At the DFT-r2SCAN level, SrPd2Al3 (space group P6/mmm) (remark: metallic, and in good metals electrons carry most of the heat) shows a K/μ of 2.12, a longitudinal speed of sound of 5.33 km/s, a shear-wave speed cs of 2.87 km/s, a mean sound velocity vm of 3.20 km/s, a T_Debye of 359 K and a minimum lattice thermal conductivity of 0.87 W/m-K.
According to DFT-r2SCAN, CsXeF7 (space group P213) has a K/μ of 2.28, a longitudinal speed of sound of 2.45 km/s, a shear-wave speed cs of 1.29 km/s, a mean sound velocity vm of 1.44 km/s, a T_Debye of 166 K and a minimum lattice thermal conductivity of 0.42 W/m-K.
According to r²SCAN+rVV10, Bi₆SnIn₂Ba₃ (space group P3̄m1) (remark: metallic, and in good metals electrons carry most of the heat) has a K/μ of 3.50, a longitudinal speed of sound of 2.32 km/s, a shear-wave speed cs of 1.05 km/s, a mean sound velocity vm of 1.19 km/s, a T_Debye of 107 K and a minimum lattice thermal conductivity of 0.22 W/m-K.
At the DFT-r2SCAN level, PdIr₄B₄ (space group P1̄) (remark: metallic, and in good metals electrons carry most of the heat) shows a K/μ of 3.46, a longitudinal speed of sound of 4.83 km/s, a shear-wave speed cs of 2.20 km/s, a mean sound velocity vm of 2.48 km/s, a T_Debye of 317 K and a minimum lattice thermal conductivity of 0.94 W/m-K.
At the r²SCAN+U level, Fe₄DyBaO₇ (space group P2₁) shows a K/μ of 3.11, a longitudinal speed of sound of 5.38 km/s, a shear-wave speed cs of 2.55 km/s, a mean sound velocity vm of 2.87 km/s, a T_Debye of 356 K and a minimum lattice thermal conductivity of 1.0 W/m-K.
At the DFT-r2SCAN level, KCdB3O6 (space group C2/c) shows a K/μ of 3.70, a longitudinal speed of sound of 4.34 km/s, a shear-wave speed cs of 1.93 km/s, a mean sound velocity vm of 2.18 km/s, a T_Debye of 276 K and a minimum lattice thermal conductivity of 0.83 W/m-K.
According to DFT-r2SCAN, Pr2Co2SiC (space group Immm) (remark: metallic, and in good metals electrons carry most of the heat) has a K/μ of 2.71, a longitudinal speed of sound of 4.79 km/s, a shear-wave speed cs of 2.38 km/s, a mean sound velocity vm of 2.67 km/s, a T_Debye of 303 K and a minimum lattice thermal conductivity of 0.77 W/m-K.
According to DFT-r2SCAN, CuPt₉Ta₂ (space group P4/mmm) (remark: metallic, and in good metals electrons carry most of the heat) has a K/μ of 2.60, a longitudinal speed of sound of 4.47 km/s, a shear-wave speed cs of 2.25 km/s, a mean sound velocity vm of 2.52 km/s, a T_Debye of 303 K and a minimum lattice thermal conductivity of 0.81 W/m-K.
At the DFT-r2SCAN level, TiMnAl (space group Amm2) (remark: metallic, and in good metals electrons carry most of the heat) shows a K/μ of 1.14, a longitudinal speed of sound of 6.65 km/s, a shear-wave speed cs of 4.22 km/s, a mean sound velocity vm of 4.65 km/s, a T_Debye of 559 K and a minimum lattice thermal conductivity of 1.4 W/m-K.
According to DFT-r2SCAN, Ti₃CoCu₂S₈ (space group R3̄m) (remark: metallic, and in good metals electrons carry most of the heat) has a K/μ of 2.60, a longitudinal speed of sound of 6.13 km/s, a shear-wave speed cs of 3.09 km/s, a mean sound velocity vm of 3.47 km/s, a T_Debye of 400 K and a minimum lattice thermal conductivity of 1.0 W/m-K.
At the DFT-r2SCAN level, Zn₃NiY₄ (space group P4/mmm) (remark: metallic, and in good metals electrons carry most of the heat) shows a K/μ of 1.97, a longitudinal speed of sound of 4.48 km/s, a shear-wave speed cs of 2.47 km/s, a mean sound velocity vm of 2.75 km/s, a T_Debye of 293 K and a minimum lattice thermal conductivity of 0.67 W/m-K.
According to DFT-r2SCAN, Al₃Cu₂FeZrHf₂ (space group Amm2) (remark: metallic, and in good metals electrons carry most of the heat) has a K/μ of 2.02, a longitudinal speed of sound of 5.20 km/s, a shear-wave speed cs of 2.84 km/s, a mean sound velocity vm of 3.17 km/s, a T_Debye of 373 K and a minimum lattice thermal conductivity of 0.95 W/m-K.
According to DFT-r2SCAN, Pt₉MoMg₂ (space group P4/mmm) (remark: metallic, and in good metals electrons carry most of the heat) has a K/μ of 2.28, a longitudinal speed of sound of 4.56 km/s, a shear-wave speed cs of 2.40 km/s, a mean sound velocity vm of 2.68 km/s, a T_Debye of 323 K and a minimum lattice thermal conductivity of 0.85 W/m-K.
At the DFT-r2SCAN level, Au₄Er (space group I4/m) (remark: metallic, and in good metals electrons carry most of the heat) shows a K/μ of 3.92, a longitudinal speed of sound of 3.23 km/s, a shear-wave speed cs of 1.41 km/s, a mean sound velocity vm of 1.59 km/s, a T_Debye of 178 K and a minimum lattice thermal conductivity of 0.48 W/m-K.
According to DFT-r2SCAN, Rh₂MnY (space group Fm3̄m) (remark: metallic, and in good metals electrons carry most of the heat) has a K/μ of 2.51, a longitudinal speed of sound of 4.90 km/s, a shear-wave speed cs of 2.50 km/s, a mean sound velocity vm of 2.80 km/s, a T_Debye of 325 K and a minimum lattice thermal conductivity of 0.84 W/m-K.
According to r²SCAN+rVV10, ScBa₃As₃ (space group P2₁/c) has a K/μ of 2.63, a longitudinal speed of sound of 3.39 km/s, a shear-wave speed cs of 1.70 km/s, a mean sound velocity vm of 1.91 km/s, a T_Debye of 174 K and a minimum lattice thermal conductivity of 0.35 W/m-K.